{"compound": "YAg2ScSe4", "space_group": "P2/m", "method": "r²SCAN", "Pugh's ductility index (B/G)": 4.01, "longitudinal speed of sound [km s⁻¹]": 3.79, "transverse wave speed cT [km s⁻¹]": 1.64, "average acoustic velocity [km s⁻¹]": 1.85, "T_Debye [K]": 194, "κL,min [W m⁻¹ K⁻¹]": 0.48}
{"compound": "AuIn2Yb", "space_group": "Cmcm", "method": "r²SCAN", "remark": "metallic, and in good metals electrons carry most of the heat", "Pugh's ductility index (B/G)": 2.03, "longitudinal speed of sound [km s⁻¹]": 3.31, "transverse wave speed cT [km s⁻¹]": 1.80, "average acoustic velocity [km s⁻¹]": 2.01, "T_Debye [K]": 210, "κL,min [W m⁻¹ K⁻¹]": 0.47}